At the r2SCAN+U level, LaCo2AlO5 (lanthanum cobalt aluminum oxide) (Cmcm) shows a cell volume V of 393.5 Å³ and a number of formula units Z of 4.

At the PET-OMAD-S (machine-learned potential) level, intermetallic Ca4Ag (I4/m) shows a cell volume V of 338.5 Å³, a number of atoms in the cell of 10 and a volume per atom of 33.85 Å³.

According to vdW-DF2, In2Ni3As (R-3m) has a cell volume V (hexagonal axes, Z = 3) of 310.0 Å³.

At the LDA+SOC level, Au2Ga2Se3Te (R3m) shows a cell volume V (hexagonal axes, 24 atoms) of 605.0 Å³.

According to PBE, LiSr(O2)3 (Pm-3) has a cell volume V (Z = 1) of 93.44 Å³ and a volume per atom of 11.68 Å³.

According to r2SCAN, K3Mn2O8 (R-3m) has a cell volume V (hexagonal axes, 39 atoms) of 599.4 Å³.

According to r2SCAN, Pd8CuGe2 (palladium copper germanide) (Immm) has a cell volume V (Z = 2) of 326.0 Å³ and a volume per atom of 14.82 Å³.

According to PBEsol, CsCl-type CdAg has a cell volume V of 36.26 Å³ and a number of formula units Z of 1.

According to PBEsol, Mg2PSb3 (Cmc2_1) has a cell volume V of 735.4 Å³ and a number of formula units Z of 4.

At the r2SCAN level, Sc4Nb2Sn3N3 (scandium niobium tin nitride) (C2/c) shows a cell volume V of 784.3 Å³, a number of atoms in the cell of 48 and a volume per atom of 16.34 Å³.

At the PBEsol level, RbCs3BrICl2 (P4/mmm) shows a cell volume V of 362.5 Å³ and a number of formula units Z of 1.

At the PBEsol level, In4Al3N2Sb5 (R3m) shows a cell volume V (hexagonal axes, Z = 3) of 1099 Å³.